Q: What does PBE0 give for rhombohedral Ca3O5Si?
A: The volume of the conventional unit cell (hexagonal axes, Z = 9) is 1106 Å³.